formula, space group, system, functional, remark, result
Cd2Be3S3Se2, Imm2, -, evGW@r2SCAN, -, calculated energy band gap 3.3 eV
MgRuSn4, I4/mcm, Sn-119 Mossbauer data, DFT (r2SCAN), -, isomeric shift of Sn referred to CaSnO3 or SnO2 2.11 mm/s; quadrupole splitting ΔEQ of Sn 0.80 mm/s; EFG Vzz (Sn) -8.94 ×10²¹ V/m²; Sn-site field-gradient asymmetry parameter 0.70
InS, C2/m, -, r2SCAN+rVV10, -, mean Bader effective charge QB of In 0.98 e; mean Bader effective charge QB of S -0.98 e
RbV3F9, P6/mmm, -, r2SCAN+U, -, EFG Vzz (Rb) 2.36 ×10²¹ V/m²; Rb-site field-gradient asymmetry parameter 0.00; Rb NQCC (absolute value) 7.60 MHz; highest-frequency Rb NQR line 3.80 MHz; EFG Vzz (V) -5.07 ×10²¹ V/m²; V-site field-gradient asymmetry parameter 0.31
AgInSeS, Cc, silver-site strontium, hybrid DFT (HSE06), -, (0/+) charge transition level above the VBM 1.21 eV; (0/+) charge transition level below the CBM 0.01 eV
VCr7, I4/mmm, at 2 GPa, MN15-L, -, density of electronic states g(E) within roughly 0.2 eV on either side of the Fermi level 0.534 states/eV per atom
MgZn4(Se2O4)(Se2O5)2(SeO3)2, P1, -, DFT (r2SCAN), -, energy above the convex hull 96 meV per atom; cohesive energy 3.63 eV per atom; D_calc 4.60 g/cm³
TaNbRhPt, Pmmm, -, DFT (r2SCAN), -, EFG Vzz (Nb) -0.78 ×10²¹ V/m²
Pb2CaB6O12, R-3, -, hybrid DFT (HSE06), -, calculated energy band gap 5.8 eV
Rb2CsNbS4, I-42m, -, SevenNet-0 (machine-learned potential), doubtful: it relaxed to a cell whose proportions differ from the given one's by over 8%, minimum optical phonon frequency ω_min at the Γ point (imaginary modes negative) 44.80 cm-1
Ba4H4IBr3, I4mm, -, DFT (r2SCAN), -, total (electronic + ionic) dielectric constant 10
Cs2HgBr4, P21/c, -, DFT (r2SCAN), -, magnetization M 0.0 μB/atom
LaAuGa3, I-4m2, -, DFT (r2SCAN), -, 4s-projected electron count per Ga site in the occupied bands 1.0; centroid of the occupied Ga 4s PDOS (EF = 0) -6.95 eV; 4p-projected electron count per Ga site in the occupied bands 2.2; centroid of the occupied Ga 4p PDOS (EF = 0) -3.39 eV
Ti3Zn2Ga, P4/mmm, "+1.5% biaxial strain in the (001) plane, other dimensions held", DFT (r2SCAN), -, mean NN distance 2.787 angstrom; minimum distance from Ti to its nearest neighbors 2.781 angstrom; distance from Ti to its farthest first-shell neighbor 2.856 angstrom
film of Mg3NF3(100) on FeAs2(101), -, -, r2SCAN+rVV10, -, W_sep 0.842 J m-2; minimum interfacial distance 2.31 angstrom; interfacial dipole energy -1.33 eV
Ni7Zn6Ge2, Fd-3m, -, DFT (r2SCAN), -, Ni phonon band center 174 cm-1; Zn phonon band center 176 cm-1; Ge phonon band center 159 cm-1
Y[B(OH)4](SO4)·2H2O, P-1, -, r2SCAN+rVV10, -, energy above the convex hull 0.0 meV per atom; cohesive energy 4.65 eV per atom; D_calc 2.59 g/cm³
Na3MoO3N, Pmn21, electron carriers, r2SCAN+SOC, -, Seebeck coefficient at 900 K and a carrier concentration of 1e+18 cm⁻³ -825 μV K⁻¹; Seebeck coefficient at 900 K and a carrier concentration of 1e+19 cm⁻³ -626 μV K⁻¹; Seebeck coefficient at 900 K and a carrier concentration of 1e+20 cm⁻³ -428 μV K⁻¹; Seebeck coefficient at 900 K and a carrier concentration of 1e+21 cm⁻³ -231 μV K⁻¹
KYVBr6, P-31c, -, r2SCAN+U+rVV10 shifted to the HSE06 gap, -, long-wavelength refractive index 1.79; high-frequency relative permittivity 3.19; refractive index at 589 nm 1.82; birefringence in the long-wavelength limit 0.026; optical birefringence at 589 nm 0.030; Abbe value 31
TiTa5Fe6, Immm, -, DFT (r2SCAN), -, EFG Vzz (Ti) -0.12 ×10²¹ V/m²; Ti-site field-gradient asymmetry parameter 0.73; Ti NQCC (absolute value) 0.708 MHz; highest-frequency Ti NQR line 0.143 MHz
Ce2Te7O17Br2, P2/c, -, r2SCAN shifted to the HSE06 gap, -, long-wavelength refractive index 2.14; high-frequency relative permittivity 4.59; refractive index at 589 nm 2.28; birefringence in the long-wavelength limit 0.052; optical birefringence at 589 nm 0.069; energy at which direct absorption first reaches 1 per micrometre 2.52 eV
B2 TiFe, -, "(100)-oriented surface, outermost layer half a layer of Fe, subsurface Ti", DFT (r2SCAN), -, isotropic part of the surface stress tensor (positive for tension) 1.7 N/m
I4/mcm Mo5Si3(110) on Pm-3m YPt3(110), -, -, r2SCAN+rVV10, -, W_sep 4.44 J m-2; minimum interfacial distance 2.41 angstrom; junction contact potential -0.190 eV
MnInO3, P63cm, "(10-10) surface, ending in O over MnInO, O and MnInO3", r2SCAN+U, -, outward displacement of the outermost O atoms relative to the slab centre -0.06 angstrom